DFT results

Compound	Symmetry	System	Theory	Result
Au₄PtIr₃La₈	R3̄m, rhombohedral	-	DFT-r2SCAN	resistivity × MFP, worst axis 24.3 ×10⁻¹⁶ Ω m²
AgMg2AlTe4	I-42m	bands: r2scan, direction: fastest, kelvin: 300, field: 20, length: 50	Monte Carlo on r2SCAN's valleys	maximum of the electron velocity–field curve 1.26 10⁷ cm/s; field required for 90% of maximum electron velocity 24 kV/cm; electric field at peak electron drift velocity 34 kV/cm; electron drift velocity reduction from E_peak to 2E_peak 21 %; v_drift (electrons, F = 20 kV/cm) 1.03 10⁷ cm/s; average carrier energy for electrons under a 20 kV/cm applied field 0.071 eV